Simulation summary

SrCaCr<sub>2</sub>P<sub>2</sub> (P4mm) by r2SCAN => unit-cell volume 123.4 Å³, number of formula units Z 1